Simulation summary

When In7SnO12 (R-3) is calculated with r²SCAN, the r2SCAN electron-phonon resistivity at 300 K in the lowest-resistivity direction is 12.74 uOhm cm.
We ran r²SCAN on nickel beryllium silicide (Ni$_{2}$BeSi$_{2}$) (P$\bar{3}$m1) and found that its r2SCAN electron-phonon resistivity at 300 K in the lowest-resistivity direction is 6.13 uOhm cm, its resistivity ratio of the least conductive to the most conductive direction at the r2SCAN level is 1.22, its electrical resistivity due to phonon scattering at 77 K, calculated with Ziman's formula and the r2SCAN functional is 0.51 uOhm cm, its phonon-limited (1/ρ)(dρ/dT) at T = 300 K is 0.431 % per K, its r2SCAN Drude scattering time τ at 300 K is 24.7 fs and its r2SCAN plasma frequency is 5.33 eV.
When Sc3As2S (Immm) is calculated with r²SCAN, the r2SCAN electron-phonon resistivity at 300 K in the lowest-resistivity direction is 16.37 uOhm cm, the resistivity ratio of the least conductive to the most conductive direction at the r2SCAN level is 1.04, the electrical resistivity due to phonon scattering at 77 K, calculated with Ziman's formula and the r2SCAN functional is 1.63 uOhm cm, the r2SCAN phonon-limited TCR at 300 K is 0.389 % per K, the r2SCAN Drude scattering time τ at 300 K is 16.2 fs and the r2SCAN plasma frequency is 4.25 eV.
When scandium titanium nitride (Sc$_{8}$TiN$_{6}$) (R$\bar{3}$) is calculated with r²SCAN, the r2SCAN electron-phonon resistivity at 300 K in the lowest-resistivity direction is 20.41 uOhm cm.
When the Ba-Rh-Cd compound BaRhCd (Pnma) is calculated with r²SCAN, the r2SCAN electron-phonon resistivity at 300 K in the lowest-resistivity direction is 35.99 uOhm cm, the resistivity ratio of the least conductive to the most conductive direction at the r2SCAN level is 1.54, the electrical resistivity due to phonon scattering at 77 K, calculated with Ziman's formula and the r2SCAN functional is 9.94 uOhm cm, the r2SCAN phonon-limited TCR at 300 K is 0.342 % per K, the electron mean free time in the Drude model at 300 K is 15.7 fs and the r2SCAN plasma frequency is 2.61 eV.